Computed values

Q: What does r²SCAN give for BaMgIrAl2 [P4/mmm]?
A: The states at the Fermi level is 0.33 per eV per atom.

Q: What does r²SCAN give for Pd6Au3Ga [P2_1/m]?
A: The states at the Fermi level is 0.52 per eV per atom.

Task: estimate the r²SCAN result for RhIrPt6 [C2/m].
Answer: states at the Fermi level 1.31 per eV per atom

Q: What does r²SCAN+rVV10 give for Th6Si2PTe3 [C2/m]?
A: The states at the Fermi level is 0.56 per eV per atom.

Q: What does r²SCAN give for TaCrFe4 [P-3m1]?
A: The states at the Fermi level is 0.81 per eV per atom.

Task: estimate the r²SCAN result for BaPdIn2Ge [I4mm].
Answer: states at the Fermi level 0.39 per eV per atom

Q: What does r²SCAN give for LaPt4Zn [F-43m]?
A: The states at the Fermi level is 0.35 per eV per atom.

Q: What does r²SCAN give for Ru4Rh5 [I4/mmm]?
A: The states at the Fermi level is 0.90 per eV per atom.

Q: What does r²SCAN give for Ta3V2B6 [Cmmm]?
A: The states at the Fermi level is 0.28 per eV per atom.

Q: What does r²SCAN give for Ti4CrBi2 [I4/mcm]?
A: The states at the Fermi level is 0.25 per eV per atom.

Task: estimate the r²SCAN result for CaLaRh2Ga4 [Amm2].
Answer: states at the Fermi level 0.45 per eV per atom

Task: estimate the r²SCAN result for Y2MnFe2 [Pmmn].
Answer: states at the Fermi level 0.71 per eV per atom

Q: What does r²SCAN give for Hf4CoAuP2 [Pm]?
A: The states at the Fermi level is 0.38 per eV per atom.

Q: What does r²SCAN give for NbCoP [Pnma]?
A: The states at the Fermi level is 0.44 per eV per atom.

Q: What does r²SCAN+U give for Ag7FeF12 [R-3]?
A: The states at the Fermi level is 0.26 per eV per atom.

Q: What does r²SCAN+rVV10 give for Cs3Tl2Br7 [I4/mmm]?
A: The states at the Fermi level is 0.18 per eV per atom.

Task: estimate the r²SCAN result for CuMn3Cr8Se16 [R3m].
Answer: states at the Fermi level 0.17 per eV per atom

Task: estimate the r²SCAN result for AgCuSn2S4 [Fmm2].
Answer: states at the Fermi level 0.13 per eV per atom

Q: What does r²SCAN give for MnPd7Ge2 [I4/mmm]?
A: The states at the Fermi level is 0.33 per eV per atom.

Q: What does r²SCAN give for Fe4Ni5Pt3 [P-1]?
A: The states at the Fermi level is 0.73 per eV per atom.

Task: estimate the r²SCAN result for PrPd2Si [Pnma].
Answer: states at the Fermi level 0.41 per eV per atom

Q: What does r²SCAN give for CoFeS4 [P2/m]?
A: The states at the Fermi level is 0.19 per eV per atom.

Task: estimate the r²SCAN result for Ag2Zn7Al2 [C2/m].
Answer: states at the Fermi level 0.23 per eV per atom

Task: estimate the r²SCAN result for TaCoIr [P6_3/mmc].
Answer: states at the Fermi level 0.58 per eV per atom